Computed values

Mn5Si3-type Y<sub>5</sub>Si<sub>3</sub>
functional: r2SCAN
electrical resistivity of a square nanowire 8 nm wide at 300 K (r2SCAN, with any SOC correction): 169.5 μΩ-cm
τ<sub>Drude</sub>(300 K): 12.7 fs
Ziman resistivity ρ<sub>e</sub>-ph at T = 77 K (r²SCAN plus SOC correction, if any): 23.03 μΩ-cm
r2SCAN plasma frequency: 1.70 eV
r2SCAN phonon-limited temperature coefficient of resistivity α at 300 K with any correction for spin-orbit coupling: 0.360 % per K
resistivity anisotropy ρ<sub>max</sub>/ρ<sub>min</sub> (r2SCAN, with any spin-orbit correction): 1.05

ZnSc₃B₄ in Pmmm, no. 47, spin-orbit: if heavy
functional: r2SCAN
electrical resistivity of a square nanowire 8 nm wide at 300 K (r2SCAN, with any SOC correction): 24.4 μΩ-cm

beta-divanadium nitride in P-31m, #162
functional: r2SCAN
electrical resistivity of a square nanowire 8 nm wide at 300 K (r2SCAN, with any SOC correction): 39.9 μΩ-cm
Drude momentum relaxation time of electrons at 300 K in r2SCAN, with any spin-orbit coupling correction included: 10.5 fs
Ziman resistivity ρ<sub>e</sub>-ph at T = 77 K (r²SCAN plus SOC correction, if any): 3.31 μΩ-cm
ħω_p (r2SCAN, incl. any SOC correction): 3.54 eV
r2SCAN phonon-limited temperature coefficient of resistivity α at 300 K with any correction for spin-orbit coupling: 0.409 % per K
ratio of the largest to the smallest principal resistivity: 1.37